Calculated properties

We ran r2SCAN on rhombohedral CaMg3(CO3)4 (R32, #155) (remark: signs depend on the cell's orientation) and found that its d11 coefficient for second-harmonic generation is 1.55 pm/V.
When GeSbF5 (P1) is calculated with r2SCAN (remark: signs depend on the cell's orientation), the d22 coefficient for second-harmonic generation is -0.33 pm/V, the d14 coefficient for second-harmonic generation is -0.19 pm/V, the d11 coefficient for second-harmonic generation is -0.11 pm/V and the d23 coefficient for second-harmonic generation is -0.01 pm/V.